Simulation summary

SrAg<sub>2</sub>TiS<sub>4</sub> (No. 23)
functional: DFT-r2SCAN
hole effective mass along [001]: 0.21 m₀
hole eff. mass (a direction): 0.42 m₀
hole effective mass along the b axis: 0.51 m₀

Ba<sub>3</sub>Ti<sub>2</sub>O<sub>7</sub> (No. 42), p-type transport
functional: HSE06 + SOC
Seebeck coefficient S at T = 300 K and doping concentration 1e+18 cm⁻³: 785 μV K⁻¹
Seebeck coefficient S at T = 300 K and doping concentration 1e+19 cm⁻³: 587 μV K⁻¹
Seebeck coefficient S at T = 300 K and doping concentration 1e+20 cm⁻³: 389 μV K⁻¹
Seebeck coefficient S at T = 300 K and doping concentration 1e+21 cm⁻³: 192 μV K⁻¹

In<sub>6</sub>Se<sub>7</sub> (No. 11)
functional: HSE06 + SOC
σ<sub>3</sub>/τ (undoped, 300 K): 0.0017 ×10¹⁸ per Ω m s
σ<sub>3</sub>/τ (undoped, 600 K): 0.086 ×10¹⁸ per Ω m s
σ<sub>3</sub>/τ (undoped, 900 K): 0.43 ×10¹⁸ per Ω m s

ordered MgS<sub>0.8</sub>Te<sub>0.2</sub> (No. 82)
functional: DFT-HSE06
theoretical energy gap: 3.86 eV

monoclinic K3Pr2ErTe6 (potassium praseodymium erbium telluride) (C2/m)
functional: r²SCAN+rVV10
n-type DOS effective mass: 1.4 m₀
conduction-band effective DOS at 300 K: 3.9e+19 cm^-3
energy separation between the two lowest conduction bands: 0.19 eV
hole effective mass m<sub>p</sub>*: 0.55 m₀
hole DOS mass m<sub>dh</sub>: 0.99 m₀
effective density of states at the valence band edge at 300 K: 2.5e+19 cm^-3

GeClF<sub>3</sub> (No. 36), pressurized to 3 GPa
functional: r²SCAN+rVV10
average electron effective mass: 0.58 m₀

Ti<sub>3</sub>Co (No. 62)
functional: DFT-r2SCAN
product of resistivity and electron mean free path along the least favourable axis: 25.6 ×10⁻¹⁶ Ω m²
charge-current spin polarization P<sub>j</sub>: -3 %

ZrRh<sub>4</sub>Pt<sub>7</sub> (No. 2)
functional: DFT-r2SCAN
intraband plasma frequency: 4.10 eV
√⟨v_F²⟩: 2.81 ×10⁵ m/s
electrical resistivity times electron MFP: 9.33 ×10⁻¹⁶ Ω m²
smallest principal plasma frequency: 3.27 eV
maximum plasma frequency: 5.02 eV
ρλ along the most favorable axis: 6.77 ×10⁻¹⁶ Ω m²

Ba(BF<sub>4</sub>)F (No. 31)
functional: r²SCAN+rVV10
net magnetization: 0.00 Bohr magnetons per atom

ScPt<sub>5</sub>B (No. 123)
functional: DFT-r2SCAN
color coordinate L*: 78
colour parameter a*: -1
CIELAB b*: -1
chroma C*: 2

amorphous Ta<sub>25</sub>Sr<sub>6.2</sub>O<sub>68.8</sub>
functional: r²SCAN+rVV10
remark: a learned potential made the glass
density: 7.076 g/cm³
elastic modulus: 75.919 GPa
average number of nearest neighbors per cation: 6.017
mean bond length: 2.120 Å
formation energy per atom: -3.109 eV/atom

La<sub>2</sub>NiRh<sub>3</sub>Ga<sub>4</sub> (No. 115)
functional: DFT-r2SCAN
La 5d partial density of states at the Fermi level per eV per La atom: 0.66
La 4f partial density of states at the Fermi level per eV per La atom: 0.088
Ni 3d partial density of states at the Fermi level per eV per Ni atom: 0.54
Rh 4d partial density of states at the Fermi level per eV per Rh atom: 0.51
Ga 4s partial density of states at the Fermi level per eV per Ga atom: 0.056
Ga 4p partial density of states at the Fermi level per eV per Ga atom: 0.46

CaMnF6 (C2/m)
functional: r²SCAN+U
number of electrons in occupied 3d states per Mn atom: 4.5
VBM-referenced center of mass of the occupied Mn 3d partial DOS: -3.24 eV
number of electrons in occupied 2p states per F atom: 5.6
VBM-referenced center of mass of the occupied F 2p partial DOS: -1.66 eV

Ca<sub>3</sub>Ga<sub>2</sub> (No. 15)
functional: DFT-r2SCAN
G: 19.0 GPa
Young's modulus E: 48.5 GPa
Poisson's ratio ν: 0.27
density: 3.18 g/cm³
bulk modulus of elasticity: 35.4 GPa
universal anisotropic index: 2.7

BeCdSi2P4 (I-4)
functional: DFT-HSE06
V/N: 18.9 Å³/atom

LiMg<sub>2</sub>ReN<sub>4</sub> (No. 31)
functional: DFT-r2SCAN
hole effective mass along [001]: 2.0 m₀
hole eff. mass (a direction): 3.6 m₀
hole effective mass along the b axis: 4.8 m₀

CdTe (No. 181)
functional: r²SCAN+rVV10 with HSE06 band edges
p-type pinning level above the valence band edge: -0.06 eV

Ba<sub>3</sub>Si<sub>4</sub>P<sub>6</sub> (No. 11)
functional: HSE06 + SOC
thermopower of the undoped material at 600 K assuming DOS-proportional scattering: -128 μV K⁻¹
thermopower of the undoped material at 900 K assuming DOS-proportional scattering: -238 μV K⁻¹

HfZr2N4 (Cmcm)
functional: DFT-r2SCAN
enthalpy of formation: -1.77 eV/atom

LaLuO<sub>3</sub>(001) (No. 62), outermost layer 2 O, subsurface O
functional: DFT-r2SCAN
surface energy: 1.31 J/m^2

Th3P4-type Nd<sub>3</sub>Se<sub>4</sub>
functional: r²SCAN+rVV10
ε<sub>2</sub>^inter(3 eV): 6.1
ε<sub>2</sub>^inter(5 eV): 10

Ti<sub>2</sub>InB<sub>2</sub> (No. 65)
functional: r²SCAN+SOC
V/N: 12.6 Å³/atom

Sr<sub>2</sub>Rh<sub>3</sub>PtBi<sub>4</sub> (No. 115)
functional: r²SCAN+rVV10
number of electrons in occupied 4d states per Rh atom: 8.6
occupied Rh 4d band center relative to the Fermi level: -2.14 eV
number of electrons in occupied 5d states per Pt atom: 9.2
occupied Pt 5d band center relative to the Fermi level: -3.27 eV
number of electrons in occupied 6s states per Bi atom: 1.7
occupied Bi 6s band center relative to the Fermi level: -11.51 eV

SrLa<sub>2</sub>SnO<sub>6</sub> (No. 148)
functional: DFT-r2SCAN
mean onsite force constant of the strontium atoms: 159 N/m
mean onsite force constant of the lanthanum atoms: 183 N/m
mean onsite force constant of the tin atoms: 413 N/m
mean onsite force constant of the oxygen atoms: 149 N/m